r2SCAN+rVV10 with HSE06 band edges run on tungsten diselenide/gallium selenide van der Waals heterostructure (remark: this method failed a lab check: barrier for holes) finished: valence band discontinuity ΔEv (positive if higher in GaSe) = -1.095 eV